Computed values

r2SCAN+U gives Ag₂F₇GaNi weberite (remark: has imaginary modes) a wavenumber of the most imaginary phonon mode of -23 cm⁻¹ and a highest lattice vibrational frequency of 598 cm⁻¹.

r2SCAN+rVV10 gives Mo3Se4S2 (P3m1) (remark: has imaginary modes) a wavenumber of the most imaginary phonon mode of -11 cm⁻¹, a highest lattice vibrational frequency of 458 cm⁻¹ and a frequency of the uppermost LO branch as q → 0 of 458 cm⁻¹.

r2SCAN+U gives CrO₂Si (P2/c, monoclinic) (remark: has imaginary modes) a wavenumber of the most imaginary phonon mode of -98 cm⁻¹.

r2SCAN meta-GGA predicts that NbO₇Y₃ (P-1, triclinic) (remark: has imaginary modes) has a wavenumber of the most imaginary phonon mode of -24 cm⁻¹ and a highest lattice vibrational frequency of 868 cm⁻¹.